1. rhombohedral zinc scandium oxide Zn2Sc2O5 (space group #160), Sc–Zn antisite pair, charge: 0: r2SCAN energy to exchange two nearby atoms -0.91 eV
2. orthorhombic iridium silicide Ir3Si4 (space group #62), Ir–Si antisite pair, charge: 0: r2SCAN energy to exchange two nearby atoms 1.58 eV
3. tetragonal intermetallic CaNi4Sn2 (space group #140), Ni–Sn antisite pair, charge: 0: r2SCAN energy to exchange two nearby atoms 1.71 eV
4. orthorhombic zirconium molybdenum germanide ZrMoGe (space group #62), Mo–Zr antisite pair, charge: 0: r2SCAN energy to exchange two nearby atoms 1.58 eV